Simulation summary

crystal; symmetry; method; result
LuCoF6; R-3; r2SCAN; "unit cell volume (hexagonal axes) 346.4 Å³; number of atoms in the cell 24; volume per atom 14.44 Å³"
Rh2As; P4/nmm; r2SCAN; "unit cell volume (Z = 2) 89.10 Å³; volume per atom 14.85 Å³"
BaSr3Ti2Ge2O12; P4/mmm; r2SCAN+rVV10; "unit cell volume 232.4 Å³; number of formula units Z 1"
Ca3InN3; P6_3/m; PBEsol; "unit cell volume 235.2 Å³; number of formula units Z 2; volume per atom 16.80 Å³"
CrPt4RhP; P4/mmm; PET-OMat-S (machine-learned potential); "unit cell volume (Z = 1) 105.3 Å³; volume per atom 15.04 Å³"
NaLuCo6O8; R-3; PBE+U; unit cell volume (hexagonal axes, 48 atoms) 540.5 Å³
cubic perovskite barium bismuthate; -; OFR2; "unit cell volume 82.90 Å³; number of atoms in the cell 5"
Y2VO4(PO4); I-4m2; r2SCAN; "unit cell volume 304.1 Å³; number of formula units Z 2"
sodium (Na); Pm-3n; EAM (force field); unit cell volume (8 atoms) 321.2 Å³
4H-zinc sulfide; -; LDA; "unit cell volume 147.6 Å³; number of formula units Z 4"
Cs6OTe2; P-3m1; MACE-MPA-0 (machine-learned potential); "unit cell volume 399.9 Å³; number of atoms in the cell 9"
SnSiO4; P21/c; r2SCAN; "unit cell volume 117.5 Å³; number of atoms in the cell 12; volume per atom 9.788 Å³"
europium(II) hydride (EuH2); Pnma; r2SCAN; "unit cell volume 160.3 Å³; number of formula units Z 4"
brucite magnesium hydroxide; P-3m1; HSE06+D3; "unit cell volume (5 atoms) 38.60 Å³; volume per atom 7.720 Å³"
PdAgO2; R-3m; PBEsol; "unit cell volume (hexagonal axes) 158.2 Å³; number of formula units Z 3"
ordered Ga0.5Al0.5P; P-4m2; GFN1-xTB (tight binding); "unit cell volume 175.7 Å³; number of atoms in the cell 8; volume per atom 21.96 Å³"
orthorhombic perovskite neodymium gallate; -; HSE06; "unit cell volume (20 atoms) 231.0 Å³; volume per atom 11.55 Å³"
SnSrHf2O6; P4/mmm; PBEsol; "unit cell volume 137.3 Å³; number of atoms in the cell 10"
RbCdClBr2; P2_1/m; r2SCAN+D3(BJ)-ATM; "unit cell volume (10 atoms) 318.3 Å³; volume per atom 31.83 Å³"
Cu2ZnSnSe3S; P1; PBEsol; "unit cell volume 175.0 Å³; number of formula units Z 1"
ordered In0.5Al0.5P; P3m1; r2SCAN; unit cell volume (4 atoms) 91.92 Å³
Ni2MnGa; I4/mmm; PBEsol; unit cell volume (Z = 2) 92.75 Å³
Ga2Sn4BiAs; P1; PBEsol; unit cell volume (Z = 2) 496.2 Å³
CaCoPdGe2; I-4m2; PET-OMat-S (machine-learned potential); "unit cell volume 179.4 Å³; number of formula units Z 2"